Crystal; Space group; Method; Result
orthorhombic Pd1 Sn2 Sr1; Cmcm, No. 63; r²SCAN+SOC; volume of the unit cell (16 atoms) 420.2 Å³
orthorhombic In1 Sc2 Zn1; Cmcm, No. 63; HSEsol; volume of the unit cell (Z = 4) 320.1 Å³
PbPdO2; Imma; HSE06+D3; volume of the unit cell (16 atoms) 233.4 Å³
foordite (SnNb2O6); -; PET-OMat-S (machine-learned potential); "volume of the unit cell (Z = 4) 492.2 Å³; volume per atom 13.67 Å³"
L12 Co3Pd; -; GGA-PBEsol; "volume of the unit cell 46.46 Å³; number of formula units Z 1; volume per atom 11.61 Å³"
KNa3Ga4Te8; P422; r²SCAN+rVV10; "volume of the unit cell 465.4 Å³; number of atoms in the cell 16"
CuAl3P2Te2; P-4m2; HISS; "volume of the unit cell 188.7 Å³; number of atoms in the cell 8"
CuYOS; R3m; GGA-PBEsol; "volume of the unit cell (hexagonal axes) 188.7 Å³; number of atoms in the cell 12; volume per atom 15.72 Å³"
orthorhombic In2 O5 Sn1; Pnma, No. 62; HSE; volume of the unit cell (32 atoms) 400.0 Å³
WTeCrMoS12; P4; GGA-PBEsol; volume of the unit cell (Z = 1) 410.1 Å³
B2 TiCo; -; BLYP; "volume of the unit cell 27.48 Å³; number of atoms in the cell 2; volume per atom 13.74 Å³"
rhombohedral In1 Se1 Sn1; R-3m, No. 166; r²SCAN+rVV10; volume of the unit cell (hexagonal axes, 18 atoms) 568.6 Å³
cubic Ge1 O3 Sn1; Pm-3m, No. 221; GGA-PBE; "volume of the unit cell 66.90 Å³; number of atoms in the cell 5"
tetragonal H4 Li1 N1 S4 W1; I-4, No. 82; HSE06+D3(BJ); volume of the unit cell (22 atoms) 351.9 Å³
Zr8NiPtGa2; P422; GGA-PBEsol; "volume of the unit cell 231.2 Å³; number of formula units Z 1"
HfRhPtIn; I-4m2; r²SCAN; "volume of the unit cell 136.2 Å³; number of formula units Z 2"